Simulation summary

* PtTeO3 [P21/m, No. 11]: r2SCAN+rVV10 unit cell volume 155.7 Å³, number of formula units Z 2
* B2 RuZr [Pm-3m, No. 221]: PET-OMat-S (machine-learned potential) unit cell volume (2 atoms) 34.99 Å³
* V2In [I4/mmm]: optB88-vdW unit cell volume 96.42 Å³, number of atoms in the cell 6
* Zr2NbVSi4 [Pmmm]: GGA-PBE unit cell volume (Z = 1) 130.4 Å³
* eta2-AlCu: PET-OMat-S (machine-learned potential) unit cell volume (20 atoms) 279.4 Å³, volume per atom 13.97 Å³
* In3GaAs4 [Pmm2, No. 25]: r2SCAN+SOC unit cell volume 215.6 Å³, number of formula units Z 1
* Pd2Ge [P63/mmc, No. 194]: GGA-PBEsol unit cell volume (6 atoms) 89.46 Å³, volume per atom 14.91 Å³
* AuSn2Sb [R-3m, No. 166]: r²SCAN unit cell volume (hexagonal axes, 12 atoms) 309.4 Å³, volume per atom 25.79 Å³
* Sr3Pt2Cu [Pnma]: r²SCAN unit cell volume (24 atoms) 643.7 Å³
* CaGaSn [P63/mmc]: r²SCAN unit cell volume 307.4 Å³, number of atoms in the cell 12
* NiZr2O5 [P2/m]: r2SCAN+U unit cell volume (Z = 1) 104.2 Å³
* RbGd2AgS4 [Cmcm, No. 63]: r2SCAN+rVV10 unit cell volume 792.0 Å³, number of formula units Z 4, volume per atom 24.75 Å³
* CaSi3 [I4/mmm, No. 139]: r²SCAN unit cell volume (32 atoms) 592.0 Å³
* CaZrAs [I4/mmm, No. 139]: r²SCAN unit cell volume 278.9 Å³, number of formula units Z 4
* Ta5TiGa2C2 [Amm2, No. 38]: r²SCAN unit cell volume 289.4 Å³, number of atoms in the cell 20
* CaSr3S4 [P4/mmm, No. 123]: LDA unit cell volume 198.8 Å³, number of atoms in the cell 8
* NaBaCdSb [P42/mmc, No. 131]: GGA-PBEsol unit cell volume 247.2 Å³, number of atoms in the cell 8
* Cd4ZnS5 [I-4m2]: r²SCAN unit cell volume 482.5 Å³, number of atoms in the cell 20, volume per atom 24.13 Å³
* Zr2Ti3Nb [P-6m2, No. 187]: GGA-PBEsol unit cell volume (6 atoms) 110.8 Å³
* TiCoPtRu [Pmmm]: GGA-PBE unit cell volume (Z = 1) 54.61 Å³
* Nb3B4 [Immm, No. 71]: r²SCAN unit cell volume (14 atoms) 146.3 Å³, volume per atom 10.45 Å³
* FeIr3 [Pm-3m, No. 221]: LDA (remark: doubtful) unit cell volume 51.29 Å³, number of atoms in the cell 4, volume per atom 12.82 Å³
* Li3N2 [Immm, No. 71]: r²SCAN unit cell volume 81.10 Å³, number of atoms in the cell 10
* TaVO5 [I4mm]: PW91 unit cell volume 241.7 Å³, number of atoms in the cell 14, volume per atom 17.27 Å³
* BeCd2SeTe2 [Imm2, No. 44]: HSE unit cell volume 341.5 Å³, number of formula units Z 2
* CaPbSn2O6 [P4/mmm]: MS2 unit cell volume 132.2 Å³, number of atoms in the cell 10
* PbZnSe2 [R-3m, No. 166]: revPBE+D3(BJ) unit cell volume (hexagonal axes, 12 atoms) 275.9 Å³, volume per atom 22.99 Å³
* NiCu3Al2 [C2/m]: PET-OMat-S (machine-learned potential) unit cell volume 153.0 Å³, number of formula units Z 2, volume per atom 12.75 Å³
* D019 Ti3Sn [P63/mmc, No. 194]: PET-OMat-S (machine-learned potential) unit cell volume 144.3 Å³, number of atoms in the cell 8
* tetragonal SiS2 [I-42d, No. 122]: GGA-PBE unit cell volume 278.8 Å³, number of formula units Z 4, volume per atom 23.23 Å³
* Ta4CoPt6Ge2 [Pbam]: GGA-PBE unit cell volume (26 atoms) 414.4 Å³
* Pd2P2O7 [P-31m]: r²SCAN unit cell volume (11 atoms) 147.2 Å³